| crystal | symmetry | theory | layer strain upon isolation from the bulk [%] | bulk interlayer spacing [Å] | closest interlayer contact distance [Å] |
|---|---|---|---|---|---|
| BaCa3Pt | I4mm | r2SCAN+rVV10 | -2.7 | 5.95 | 4.05 |
| Sr-Au-Bi compound SrAu₂Bi₄ | No. 65 | r2SCAN+rVV10 | -2.0 | 9.44 | 3.91 |